First-principles data

Q: What does optB86b-vdW give for In2BiTe in R-3m, #166?
A: The cell volume V (hexagonal axes, 12 atoms) is 365.1 Å³.

Q: What does r2SCAN+rVV10 give for MgCd7Te8 in F-43m, #216?
A: The cell volume V is 2204 Å³, the number of formula units Z is 4 and the volume per atom is 34.44 Å³.

Task: estimate the r2SCAN+U result for MnCr2O8 in P-1, #2.
Answer: cell volume V 149.2 Å³, number of formula units Z 1 and volume per atom 13.56 Å³

Q: What does PBEsol give for BaZr4O9 in Pmmn?
A: The cell volume V is 431.3 Å³ and the number of atoms in the cell is 28.

Task: estimate the r2SCAN+rVV10 result for ZrTaSnS6 in Cm, #8.
Answer: cell volume V (Z = 2) 396.8 Å³

Task: estimate the SevenNet-0 (machine-learned potential) result for Heusler MnNi2Sb in Fm-3m, #225.
Answer: cell volume V 221.2 Å³ and number of formula units Z 4

Q: What does PET-OMat-S (machine-learned potential) give for CrNi8 in I4/mmm?
A: The cell volume V is 194.5 Å³, the number of formula units Z is 2 and the volume per atom is 10.81 Å³.

Task: estimate the r2SCAN+rVV10 result for Ge2Sb2O5 in P-3m1.
Answer: cell volume V (9 atoms) 129.9 Å³ and volume per atom 14.43 Å³

Q: What does r2SCAN give for Na2PtCuSn2 in P21/c?
A: The cell volume V is 511.0 Å³ and the number of atoms in the cell is 24.

Task: estimate the HSE06 result for YPO4 in P6222, #180.
Answer: cell volume V 365.5 Å³, number of formula units Z 3 and volume per atom 20.31 Å³

Q: What does HSE06 give for AuIrSe2 in R-3m, #166?
A: The cell volume V (hexagonal axes, Z = 3) is 267.0 Å³ and the volume per atom is 22.25 Å³.

Q: What does r2SCAN+rVV10 give for MgScInTe3 in Cmcm?
A: The cell volume V (Z = 4) is 721.4 Å³.

Q: What does PBE give for CsKSe in P4/nmm, #129?
A: The cell volume V (6 atoms) is 268.0 Å³.

Task: estimate the HSE06 result for VRh in Cmmm, #65.
Answer: cell volume V 105.8 Å³ and number of atoms in the cell 8

Task: estimate the r2SCAN result for V2FeB2 in P4/mbm, #127.
Answer: cell volume V 93.70 Å³ and number of formula units Z 2

Q: What does PBEsol give for Ga3AlN3Sb in P3m1?
A: The cell volume V is 118.7 Å³ and the number of atoms in the cell is 8.

Task: estimate the optB88-vdW result for OsMo7Se16 in Cm, #8.
Answer: cell volume V (Z = 2) 1014 Å³

Task: estimate the r2SCAN+rVV10 result for BaRu2Sb2 in I4/mmm, #139.
Answer: cell volume V (10 atoms) 240.8 Å³

Q: What does r2SCAN+rVV10 give for CuAu-ordered GaAlN2?
A: The cell volume V is 43.35 Å³, the number of formula units Z is 1 and the volume per atom is 10.84 Å³.

Q: What does PBEsol give for W2CSi in R-3m, #166?
A: The cell volume V (hexagonal axes) is 151.6 Å³, the number of formula units Z is 3 and the volume per atom is 12.63 Å³.

Task: estimate the SevenNet-l3i5 (machine-learned potential) result for Ti3Co2NiSi3 in Amm2, #38.
Answer: cell volume V (Z = 2) 234.9 Å³ and volume per atom 13.05 Å³

Task: estimate the HSE06 result for LuZnFeO4 in P21/m, #11.
Answer: cell volume V (Z = 2) 170.8 Å³

Q: What does r2SCAN+rVV10 give for Tl2CuI3 in Pnnm, #58?
A: The cell volume V is 803.3 Å³ and the number of atoms in the cell is 24.

Q: What does r2SCAN+D3(BJ) give for ZrSn2S5Se in P3m1, #156?
A: The cell volume V (9 atoms) is 209.8 Å³.